Computed values

crystal & space group & functional & result \\
\hline
orthorhombic H3NO3S & Pbca, #61 & r2SCAN+rVV10 & 2p-projected electron count per O site in the occupied bands 4.8; VBM-referenced center of mass of the occupied O 2p partial DOS -2.45 eV \\
monoclinic Co4MnZn & C2/m, #12 & DFT (r2SCAN) & 3d-projected electron count per Mn site in the occupied bands 5.8; centroid of the occupied Mn 3d PDOS (EF = 0) -2.31 eV; 3d-projected electron count per Co site in the occupied bands 7.8; centroid of the occupied Co 3d PDOS (EF = 0) -2.86 eV; 3d-projected electron count per Zn site in the occupied bands 10; centroid of the occupied Zn 3d PDOS (EF = 0) -7.47 eV \\
tetragonal Pt2VZn & P4/mmm, #123 & DFT (r2SCAN) & 3d-projected electron count per V site in the occupied bands 3.8; centroid of the occupied V 3d PDOS (EF = 0) -2.01 eV; 5d-projected electron count per Pt site in the occupied bands 9.1; centroid of the occupied Pt 5d PDOS (EF = 0) -3.92 eV; 3d-projected electron count per Zn site in the occupied bands 10; centroid of the occupied Zn 3d PDOS (EF = 0) -7.57 eV \\
rhombohedral CeLu3Ru3 & R3m, #160 & DFT (r2SCAN) & 4f-projected electron count per Lu site in the occupied bands 14; centroid of the occupied Lu 4f PDOS (EF = 0) -4.53 eV; 4d-projected electron count per Ru site in the occupied bands 7.4; centroid of the occupied Ru 4d PDOS (EF = 0) -2.21 eV \\